Simulation summary

DFT (PBEsol) predicts that Ga4SbN3 (space group P-43m) has a cell volume of 119.7 Å³, a number of atoms in the cell of 8 and a volume per atom of 14.97 Å³.